1. Ta2Cr3Mn in No. 166: r2SCAN+SOC Cr orbital moment for magnetization along [0.50 1 0.03] 0.005 μ_B
2. Mo2Pd9Zn in P4/mmm: r2SCAN+SOC orbital moment μ_L of Mo for spins parallel to the c axis -0.034 μ_B
3. Sc2Mn3Ir in No. 194: r2SCAN+SOC orbital moment μ_L of Sc with magnetisation parallel to [210] 0.001 μ_B, orbital moment μ_L of Mn with magnetisation parallel to [210] 0.027 μ_B
4. YVPt6 in No. 123: r2SCAN+SOC orbital moment μ_L of V for spins parallel to the c axis 0.065 μ_B, orbital moment of V for a-axis magnetisation 0.033 μ_B
5. Ru2MnSn in No. 225: r2SCAN+SOC orbital moment μ_L of Ru with magnetisation parallel to [1 1 −1] -0.025 μ_B, orbital moment μ_L of Ru with magnetisation parallel to [1 −1 0] -0.006 μ_B
6. Co2RhIr in I-4m2: r2SCAN+SOC orbital moment μ_L of Rh for spins parallel to the c axis 0.001 μ_B, orbital moment of Rh for a-axis magnetisation 0.045 μ_B
7. VFeCoSn in No. 216: r2SCAN+SOC orbital moment of V for a-axis magnetisation -0.014 μ_B, orbital moment of Fe for a-axis magnetisation 0.025 μ_B, orbital moment of Co for a-axis magnetisation 0.041 μ_B
8. Sc5NbCo6 in Immm: r2SCAN+SOC orbital moment μ_L of Nb for spins parallel to the c axis -0.004 μ_B, orbital moment μ_L of Nb for b-axis magnetisation -0.006 μ_B
9. Ca2MnIr2 in No. 71: r2SCAN+SOC orbital moment μ_L of Mn for spins parallel to the c axis 0.052 μ_B
10. Hg2TiV2S6 in No. 12: r2SCAN+SOC orbital moment μ_L of V for b-axis magnetisation -0.026 μ_B
11. V5Ru6Pd in No. 71: r2SCAN+SOC orbital moment of Pd for a-axis magnetisation 0.008 μ_B, orbital moment μ_L of Pd for spins parallel to the c axis 0.006 μ_B
12. MoCrRh6 in No. 123: r2SCAN+SOC orbital moment μ_L of Mo for spins parallel to the c axis -0.005 μ_B